We ran r2SCAN meta-GGA on a (001) slab of orthorhombic Ag2Mg [Cmcm] and found that its work function φ is 4.22 eV.